When ScTiNi2H6 (No. 38) is calculated with r2SCAN, the mean interband ε2 from 800 to 2500 nm is 19.
We ran r²SCAN+U on Mg2Mn3O8 (No. 160) and found that its electrons per atom (filled shells, Mn 3d) is 4.8, its band centre from the valence band top (filled shells, Mn 3d) is -3.89 eV, its electrons per atom (filled shells, O 2p) is 5.0 and its band centre from the valence band top (filled shells, O 2p) is -2.76 eV.
We ran r²SCAN+U on the (0001) surface plane of barium nickel tantalate (No. 164) (top layer a half layer of Ni, then Ba, from the bulk band edges) and found that its surface electron affinity is 0.66 eV.
When YPt3/InAlP2(001) is calculated with r2SCAN, the interface energy is 0.07 J/m².